DFT results

[r2SCAN] Au17Ag6Ni [P-62m, hexagonal]: bulk modulus B = 137 GPa
[r2SCAN+rVV10] C6H7O2P [Pna2_1, orthorhombic]: bulk modulus B = 12 GPa
[r2SCAN] Pt3VTaMgGe3 [Cm, monoclinic]: bulk modulus B = 160 GPa
[r2SCAN] Co3MnHf2 [R-3m, rhombohedral]: bulk modulus B = 162 GPa